Calculated properties

According to PET-MAD (a learned potential that was trained on r²SCAN), at its own relaxed structure and not DFT's, CaI2 in P-3m1 has a cell volume V of 127.2 Å³ and a number of atoms in the cell of 3.
According to DFT-LDA, Ti3Mo2Zn in P4/mmm has a unit-cell volume (6 atoms) of 89.35 Å³ and a volume per atom of 14.89 Å³.
According to MACE-MPA-0 (machine-learned potential), GaPTa in P-62m, hexagonal has a volume of the unit cell (9 atoms) of 142.4 Å³ and a volume per atom of 15.83 Å³.
According to MACE-MPA-0 (machine-learned potential), GeHfPt in Pnma, orthorhombic has a unit-cell volume of 204.3 Å³ and a number of atoms in the cell of 12.
According to SevenNet-l3i5 (machine-learned potential), AgAsSe2 in R-3m, rhombohedral has a unit cell volume (hexagonal axes, 12 atoms) of 263.4 Å³.
At the DFT-LDA level, ordered In0.75Ga0.25N in Pc, monoclinic shows a volume of the conventional unit cell (16 atoms) of 226.6 Å³.
According to DFT (PBEsol), RhCo3Ni2Al6 in C2/m has a unit-cell volume (24 atoms) of 283.3 Å³.
According to r²SCAN+U, CrO8RbTiV2 in P-1, triclinic has a cell volume of 298.2 Å³ and a number of formula units Z of 2.
According to DFT (r2SCAN), CaLa3N in Pm-3m, cubic has a cell volume V (5 atoms) of 148.8 Å³.
At the DFT (r2SCAN) level, MgNi2Ge in Pnma shows a cell volume of 221.9 Å³ and a number of formula units Z of 4.
According to DFT (PBEsol), cotunnite-type H2Mg has a conventional cell volume (12 atoms) of 97.42 Å³ and a volume per atom of 8.119 Å³.
According to r²SCAN+rVV10, MgNa4O6W in C2/c, monoclinic has a unit cell volume of 532.8 Å³ and a number of atoms in the cell of 48.
According to DFT (PBEsol), AlB2-type HfB2 in P6/mmm has a unit cell volume of 29.20 Å³ and a number of atoms in the cell of 3.
At the HSE06+D3 level, CS14 in R-3m, rhombohedral shows a cell volume V (hexagonal axes) of 1255 Å³ and a number of atoms in the cell of 45.
At the DFT (r2SCAN) level, GePdPt in I-4m2, tetragonal shows a unit cell volume of 98.96 Å³ and a number of formula units Z of 2.
According to DFT (r2SCAN), Cl3Li2Na in Cmc21, orthorhombic has a conventional cell volume (Z = 4) of 547.2 Å³.
According to rev-vdW-DF2, MoRe3Te8 in P-6m2, hexagonal has a unit-cell volume of 308.9 Å³ and a number of atoms in the cell of 12.
At the r²SCAN+rVV10 level, TlAsO4 in Cmcm shows a volume of the conventional unit cell (24 atoms) of 328.3 Å³.
At the DFT (r2SCAN) level, Al2MgMnRh2Ti2 in P-4m2, tetragonal shows a volume of the unit cell of 118.4 Å³, a number of atoms in the cell of 8 and a volume per atom of 14.80 Å³.
According to DFT (r2SCAN), Bi2BrO4Sc in P4/mmm, tetragonal has a volume of the unit cell of 131.8 Å³ and a number of atoms in the cell of 8.
According to DFT (r2SCAN), Fe5P3Tm in Pnma, orthorhombic has a volume of the unit cell of 470.5 Å³ and a number of formula units Z of 4.
At the DFT (r2SCAN) level, AuGaTi in F-43m, cubic shows a volume of the unit cell of 221.5 Å³ and a number of formula units Z of 4.
At the MACE-MPA-0 (machine-learned potential) level, Pb6PtSr in P4/mmm, tetragonal shows a volume of the conventional unit cell (Z = 1) of 259.7 Å³.
According to DFT (r2SCAN), Br5CuK4 in R3m, rhombohedral has a unit cell volume (hexagonal axes, Z = 3) of 1255 Å³ and a volume per atom of 41.84 Å³.